First-principles data

When Sc2AlInN4 in Cmmm is calculated with PBE, the unit-cell volume is 178.5 Å³, the number of formula units Z is 2 and the volume per atom is 11.16 Å³.
We ran SevenNet-0 (machine-learned potential) on the hafnium niobium oxide HfNbO₄ in #14 and found that its unit-cell volume (Z = 2) is 150.7 Å³.
When Sr2MoO5 in Pnma is calculated with r2SCAN+rVV10, the unit-cell volume (32 atoms) is 428.2 Å³.
When the yttrium zirconium titanium nitride Y₃Zr₂TiN₆ in #12 is calculated with PBEsol, the unit-cell volume is 298.2 Å³ and the number of atoms in the cell is 24.
When the Ti-Pt compound Ti₂Pt₃ in #63 is calculated with PET-MAD-S 1.6 (machine-learned potential), the unit-cell volume is 314.1 Å³ and the number of formula units Z is 4.
When Cr₂Ge₃O₁₀ in #8 is calculated with r2SCAN+rVV10, the unit-cell volume is 558.0 Å³, the number of atoms in the cell is 60 and the volume per atom is 9.300 Å³.
We ran PBEsol on the magnesium calcium zinc oxide Mg₂CaZnO₄ in #25 and found that its unit-cell volume is 84.31 Å³ and its number of atoms in the cell is 8.
When the silver gold bromide Ag₂AuBr₆ in #14 is calculated with r2SCAN+rVV10, the unit-cell volume (18 atoms) is 503.1 Å³.
We ran AM05 on cubic Laves phase GdRh₂ and found that its unit-cell volume (Z = 8) is 414.2 Å³.
When N₂STi₂ in #164 is calculated with TM, the unit-cell volume is 60.59 Å³, the number of formula units Z is 1 and the volume per atom is 12.12 Å³.
When the Ba-Ca-Ga compound Ba₂CaGa in #63 is calculated with r2SCAN, the unit-cell volume (Z = 4) is 739.7 Å³.
When Cu3SbSe4 in I-42m is calculated with PBEsol, the unit-cell volume is 354.4 Å³ and the number of atoms in the cell is 16.